DFT results

compound & space group & theory & ΔE$_f$ [eV per atom] \\
\hline
Co$_3$NaO$_6$ & #12 & DFT (r2SCAN) & -1.35 \\